Calculated properties

The (10-12) surface plane of Pb3Y5 in No. 193 was studied in r2SCAN, where its vacuum work function equals 3.54 eV.

Within r²SCAN+rVV10, K2SrPaS4 in P2/m is found to have a convex hull distance ΔE_hull of 9 meV atom⁻¹, a cohesive energy Ec of 4.84 eV per atom, a density of 3.91 g cm⁻³ and a DFT+SOC formation energy of -1.964 eV per atom.

Within r2SCAN, thulium niobate (TmNbO4) in No. 15 is found to have a formation energy of -3.51 eV per atom.

Within r²SCAN+rVV10 with HSE06 band edges, Cu at the Be position in alpha-beryllium iodide is found to have an unpaired-spin count for q = 0 of 1 and an unpaired-spin count for q = -1 of 0.00.

a-Sc0.9P0.1O1.6 deposited on GaN was studied in r²SCAN with hybrid band edges (remark: a learned potential made the glass; this method failed a lab check: barrier for electrons), where its conduction band offset (CBO, Sc0.9P0.1O1.6 relative to GaN) equals 2.111 eV.

Within r2SCAN, MgTeO4 in Cmmm (at 600 K) is found to have a cubic-to-harmonic force ratio in percent at classical thermal displacements of 18, a % of heat-carrying phonon scattering from 4ph processes of 11 and a percentage of lattice thermal conductivity from wave-like tunnelling of 3.

Within r2SCAN, Al7Au3Tm in No. 167 is found to have a tensile strain at maximum stress of 12 % and an ideal tensile strength along the c axis of 17.9 GPa.

Within PBEsol, NiSbTe in No. 31 is found to have a bulk resistivity at room temperature of 17.8 μΩ cm.

CuAu-I ordered GaInAs2 was studied in hybrid HSE06, quasi-harmonic to first order, where its average linear thermal expansion coefficient at room temperature (HSE06) equals 6.0 10⁻⁶/K, its HSE06 average coefficient of linear thermal expansion between 300 and 1000 K equals 6.4 10⁻⁶/K, its HSE06-calculated mean Grüneisen constant at room temperature equals 0.75 and its HSE06 thermal pressure coefficient at room temperature equals 1.13 MPa/K.

Within r²SCAN+rVV10, UY2Rb3Te6 in No. 12 is found to have an abs(m_spin) on U (SOC) of 2.69 μB and a total ms (with SOC) of 2.89 μB per formula unit.

Within r²SCAN+rVV10, Bi3SbS6 in Cmc21 is found to have a S 3p electron count per atom (filled states) of 4.7 and a mean energy of the filled sulfur 3p states measured from the valence band edge of -2.52 eV.

Within r2SCAN, Y6TeO12 in No. 148 (temperature: 300) is found to have a max. principal κL (300 K, BTE, r2SCAN) of 7.61 W/m·K, a κL (avg., isotopically pure, 300 K, r2SCAN-BTE) of 6.43 W/m·K, a four-phonon contribution to the total scattering rate of heat-carrying phonons at room temperature (BTE, r2SCAN) of 5.7 %, a MFP below which phonons contribute 50% of κ_lat at room temperature (r²SCAN, BTE) of 49.7 nm, a lattice contribution to the thermal conductivity along a at room temperature (Boltzmann transport, r2SCAN functional) of 5.83 W/m·K and a lattice thermal conductivity along the b axis at room temperature (BTE, r2SCAN) of 5.83 W/m·K.

RuBaO4 in No. 141 was studied in r2SCAN, where its maximum site-projected spin moment equals 1.081 μB and its optical transition energy (median) equals 6.143 eV.

Within LDA, MnHf6AsP in No. 174 (spin-polarized, FM) (remark: doubtful) is found to have a maximum site-projected spin moment of 0.421 μB.

Within r2SCAN, Sn3Rh4Ge in No. 6 is found to have a C46 of -3.9 GPa.

AlGaCoFe in No. 47 was studied in r²SCAN + SOC, where its anisotropy constant K equals 1.32 MJ/m³, its magnetic anisotropy energy (MAE) equals 0.20 meV per magnetic atom and its spin magnetisation equals 0.20 T.